DFT results

According to mBEEF, BaS3 in C2/m has a cell volume of 204.6 Å³ and a number of formula units Z of 2. At the PET-OMAD-S (machine-learned potential) level, Mg2Pt5Cu in I4/mmm shows a cell volume of 234.1 Å³ and a number of formula units Z of 2. At the r2SCAN meta-GGA level, tetragonal LaTl₂Sn in P4/mmm shows a cell volume of 114.1 Å³ and a number of formula units Z of 1. According to r2SCAN meta-GGA, monoclinic SrPbCuO₃ in C2/c has a cell volume (24 atoms) of 354.0 Å³. According to SevenNet-l3i5 (machine-learned potential), tetragonal La₂Y₄Li₅Ag in I4/mmm has a cell volume (Z = 2) of 641.7 Å³. At the r2SCAN meta-GGA level, tetragonal ZnO (zinc monoxide) in I4/m shows a cell volume of 225.8 Å³ and a number of atoms in the cell of 16. According to DFT (PBEsol), face-centered cubic palladium has a cell volume of 58.06 Å³ and a number of atoms in the cell of 4. At the PET-OMat-S (machine-learned potential) level, InAl4P2Sb3 in Cm shows a cell volume of 538.8 Å³, a number of formula units Z of 2 and a volume per atom of 26.94 Å³. At the DFT (PBEsol) level, hexagonal Au₆InSn in P6̄m2 shows a cell volume (8 atoms) of 145.4 Å³. According to HSE06 hybrid DFT, orthorhombic BiCuSCl₂ in Cmcm has a cell volume (Z = 4) of 448.4 Å³. At the r2SCAN meta-GGA level, monoclinic Mg₆S₂Te₃Se in Cm shows a cell volume (Z = 2) of 684.9 Å³ and a volume per atom of 28.54 Å³. According to r2SCAN+rVV10+SOC, orthorhombic ScOBr (scandium oxide bromide) in Pmmn has a cell volume of 120.9 Å³, a number of atoms in the cell of 6 and a volume per atom of 20.14 Å³. According to r2SCAN meta-GGA, Th2N2Se in P-3m1 has a cell volume of 101.7 Å³, a number of atoms in the cell of 5 and a volume per atom of 20.34 Å³. At the HSE06 hybrid DFT level, monoclinic Ba₄Pd₃PtTe₄ in C2 shows a cell volume of 704.3 Å³ and a number of formula units Z of 2. At the PET-MAD-S 1.6+D3(BJ) (machine-learned potential) level, Bi3Te2Se in P3m1 shows a cell volume (Z = 2) of 398.0 Å³. At the DFT (PBEsol) level, β-GaS in P63/mmc shows a cell volume (Z = 4) of 176.7 Å³. According to r2SCAN+rVV10, monoclinic PdIn₁₆Ge₁₆Te₄₇ in Cm has a cell volume of 5064 Å³, a number of atoms in the cell of 160 and a volume per atom of 31.65 Å³. At the Stillinger-Weber (force field) level, tetragonal Hg₃SeTe₂ in I4̄m2 shows a cell volume of 381.3 Å³, a number of formula units Z of 2 and a volume per atom of 31.78 Å³. According to r2SCAN+rVV10, 2H-YCuO₂ in P6₃/mmc has a cell volume of 121.4 Å³, a number of atoms in the cell of 8 and a volume per atom of 15.18 Å³. According to r2SCAN meta-GGA, orthorhombic Gd₂AuGe in Amm2 has a cell volume of 195.0 Å³ and a number of formula units Z of 2. According to optB88-vdW, monoclinic Li₂TeIBr₅ in Cm has a cell volume of 527.0 Å³ and a number of formula units Z of 2. According to HSE06 hybrid DFT, Zr5W2 in R-3m has a cell volume (hexagonal axes, 21 atoms) of 436.2 Å³. At the PET-OMat-S (machine-learned potential) level, orthorhombic Bi₂ZrO₅ in Cmc2₁ shows a cell volume of 554.4 Å³ and a number of atoms in the cell of 32. At the DFT (PBEsol) level, trigonal InBNAs in P3m1 shows a cell volume of 59.18 Å³ and a number of formula units Z of 1.